DFT results

Formula, Space group, Functional, Result
tetragonal intermetallic WAl3, #123, HSE06, average volume per atom 15.7 Å³ per atom
GdCd4O(BO3)3, Cm, vdW-DF2, net magnetic moment μ 0.39 μ_B/atom